Simulation summary

| compound | space group | system | theory | remark | result | lab value |
|---|---|---|---|---|---|---|
| PuH2Cl8 | P-1 | - | r2SCAN+rVV10 | - | E above hull 117 meV per atom; atomisation energy per atom 2.84 eV per atom; crystallographic density D_x 3.23 g/cc; formation energy with SOC -1.163 eV per atom | - |
| BaSb₂S₄ | Cmcm | - | r2SCAN+rVV10 | - | electron effective mass 0.31 m_e | - |
| CuInV₄S₈ | I-4m2 | - | r²SCAN | - | in-plane (ab) electron effective mass 4.4 m_e; m_e*[001] 3.3 m_e | - |
| MgAcReO₆(11-20) | P312 | 7.9 Å film | TASK | - | E_vac − E_CBM 4.88 eV | - |
| pyrite-type CuS₂ (100) grown on cubic CaSe (100) | - | - | r2SCAN+rVV10 | - | minimum distance across the interface d_min 2.83 Å; interface dipole barrier 0.758 eV | - |
| ordered AgBSe₀.₅Te₁.₅ | C2 | +3% biaxial strain in the (001) plane | r²SCAN | - | min. optical phonon freq. at Γ (imag. as negative) 29.36 cm^-1; direction-averaged optical dielectric constant 9.854; orientationally averaged refractive index in the long-wavelength limit 3.139 | - |
| WTe₂/PdSe₂ bilayer | - | - | HSE06 with r2SCAN's spin-orbit shift | - | calculated bandgap of the bottom layer 2.25 eV; calculated bandgap of the top layer 1.14 eV | - |
| GeS₂ (germanium disulphide) | P3₁21 | - | r²SCAN | - | crystallographic density D_x 3.24 g/cc; decomposition energy ΔE_d (compound minus competing phases) 100 meV per atom; atomisation energy per atom 3.56 eV per atom | GeS2 (orthorhombic, Fdd2): density = 3.01 g/cm³; GeS2 (phase not stated): cohesive energy = 3.63 eV per atom (heats of formation) |
| ordered NaIn₀.₅Ga₀.₅Br₂ | P2/m | - | r2SCAN+rVV10 | - | V/N 29.2 Å³/atom | - |
| Pt₄MgGa₅ | Cm | - | MS-B86bl | - | density of states within about 0.2 eV of the Fermi energy 0.254 states/eV per atom | - |
| Cr(110) on CoSi2(111) (fluorite structure) | - | - | r2SCAN+rVV10 | this method failed its lab check | ideal work of separation 3.99 J/m^2; metal–substrate work of adhesion W_a (not exceeding 2σ_metal) 3.99 J/m^2; contact angle (CA) 74 degrees | - |
| Sc6RhAl5 | Cmmm | - | r²SCAN | - | interband part of Im ε(ω) at a photon energy of 0.5 eV 40; interband part of Im ε(ω) at a photon energy of 0.75 eV 40; interband part of Im ε(ω) at a photon energy of 1 eV 36; interband part of Im ε(ω) at a photon energy of 1.25 eV 34; interband part of Im ε(ω) at a photon energy of 1.5 eV 32; interband part of Im ε(ω) at a photon energy of 2 eV 23 | - |
| Zr₄Rh₃Ir | I4/mmm | - | r²SCAN | - | wavelength of the dip in reflectivity 490 nm; reflectance at the dip 34 % | - |
| Li4NiPtO6 | C2 | - | HSE | - | calculated bandgap 2.20 eV | - |
| GeSi₂ | P-3m1 | -0.5% biaxial strain in the (0001) plane | r²SCAN | - | calculated bandgap 0.71 eV | - |
| Cu₂BeSiSe₄ | I-42m | - | r2SCAN + spin-orbit coupling | The undoped crystal's own electrons and holes change the coefficient by 10 μV/K or more up to 10¹⁸ per cm³ at 900 K, and the second set's often at heavier doping and lower temperature too. Those values hang on the gap, and on giving electrons and holes the same relaxation time. r2SCAN usually makes a gap too narrow. HSE06 gives these bands a gap of 1.63 eV | intrinsic Seebeck coefficient at 600 K with DOS scattering -488 μV K⁻¹; intrinsic Seebeck coefficient at 900 K with DOS scattering -386 μV K⁻¹ | - |
| Ti₄SiC₃ | Pm-3m | - | RPA@r2SCAN | - | E_f -0.38 eV per atom | - |
| Ba₂SrWO₆ | C2/m | - | SG4 | - | V/N 15.6 Å³/atom | - |
| Ag2PdO2 | Immm | - | r2SCAN + spin-orbit coupling | The undoped crystal's own electrons and holes change the coefficient by 10 μV/K or more up to 10¹⁸ per cm³ at 300 K, up to 10²⁰ at 600 K and up to 10²⁰ at 900 K, and the second set's often at heavier doping and lower temperature too. Those values, of which some even have their sign reversed, hang on the gap, and on giving electrons and holes the same relaxation time. r2SCAN usually makes a gap too narrow. HSE06 gives these bands a gap of 1.10 eV | intrinsic conductivity normalised by the relaxation time τ at room temperature 0.025 ×10¹⁸ per Ω m s; intrinsic conductivity normalised by the relaxation time τ at 600 K 0.84 ×10¹⁸ per Ω m s; intrinsic conductivity normalised by the relaxation time τ at 900 K 3.5 ×10¹⁸ per Ω m s | - |
| a-Al₂O₃/AlCr interface | - | - | r2SCAN with HSE06 band edges | a learned potential made the glass; doubtful | p-type Schottky barrier height 4.70 eV | - |
| Na₂PbBr₄ | Cmmm | - | r²SCAN | - | min. optical phonon freq. at Γ (imag. as negative) 38.41 cm^-1; direction-averaged optical dielectric constant 3.347; orientationally averaged refractive index in the long-wavelength limit 1.829 | - |
| AlSiP | P3m1 | interstitial H atom (Hᵢ) | r2SCAN with HSE06 band edges | - | (+1/-1) transition level above the valence band 1.20 eV; (+1/-1) transition level below the conduction band 0.46 eV | - |
| Mg₂HgI₄ | R-3m | - | vdW-DF2 | - | V/N 39.4 Å³/atom | - |
| C₈H₁₆N₄O₂ | P2₁/c | - | r2SCAN+rVV10 | - | valence-band separation E_v1 − E_v2 0.05 eV | - |